DFT results

r2SCAN+rVV10 gives Si₃O₄ (P2₁/c, #14) an arithmetic mean of the Voigt and Reuss shear moduli of 110.4 GPa, a VRH-averaged elastic modulus E of 269.5 GPa and a Hill-averaged Poisson ratio of 0.221. rigid-ion Morse (force field) predicts that Sr₂SiGeO₆ (P2₁, #4) has an arithmetic mean of the Voigt and Reuss shear moduli of 17.41 GPa, a VRH-averaged elastic modulus E of 43.60 GPa, a Hill-averaged Poisson ratio of 0.252, a longitudinal acoustic velocity (polycrystalline average) of 3.635 km/s, an isotropic aggregate VS of 2.092 km/s and a Debye characteristic temperature from elastic data of 277.3 K. PET-OMAD-S (machine-learned potential) gives CdGaBiTe (R3m, #160) an arithmetic mean of the Voigt and Reuss shear moduli of 16.36 GPa, a VRH-averaged elastic modulus E of 43.22 GPa, a C11 of 64.62 GPa, a C12 of 28.45 GPa, a C13 of 25.74 GPa and a C33 of 73.28 GPa. PET-OMat-S (machine-learned potential) predicts that MnTiNbAu (P4mm) has an arithmetic mean of the Voigt and Reuss shear moduli of 51.43 GPa, a VRH-averaged elastic modulus E of 136.9 GPa, a C11 of 178.3 GPa, a C12 of 122.0 GPa, a C13 of 103.7 GPa and a C33 of 195.6 GPa. PET-MAD-S 1.6 (machine-learned potential) gives SrPb5Te6 (C2/m) an arithmetic mean of the Voigt and Reuss shear moduli of 20.37 GPa, a VRH-averaged elastic modulus E of 52.03 GPa, a Hill-averaged Poisson ratio of 0.277, a longitudinal acoustic velocity (polycrystalline average) of 2.995 km/s, an isotropic aggregate VS of 1.663 km/s and a Debye characteristic temperature from elastic data of 167.8 K. DFT (PBEsol) gives Al₄CN₂S (I-42m, #121) an arithmetic mean of the Voigt and Reuss shear moduli of 88.98 GPa, a VRH-averaged elastic modulus E of 223.5 GPa, a C11 of 233.3 GPa, a C12 of 113.3 GPa and a C13 of 118.8 GPa. EAM (force field) gives Zr₅Cu₃ (P4/mmm, #123) an arithmetic mean of the Voigt and Reuss shear moduli of 50.22 GPa, a VRH-averaged elastic modulus E of 128.5 GPa, a C11 of 158.0 GPa, a C12 of 58.29 GPa, a C13 of 74.47 GPa and a C33 of 142.1 GPa. rVV10 predicts that BiSbSSe₂ (Cm, #8) has an arithmetic mean of the Voigt and Reuss shear moduli of 21.12 GPa, a VRH-averaged elastic modulus E of 53.07 GPa, a maximum phonon frequency at Γ (simulation cell) of 227.2 cm^-1 and a Hill-averaged Poisson ratio of 0.257.